LuCuO3 in Pnma was studied in BSE on r²SCAN, where its O K-edge linear dichroism equals 2.78 Mb and its energy of the first O K-edge peak below the conduction band minimum (BSE) equals 0.7 eV.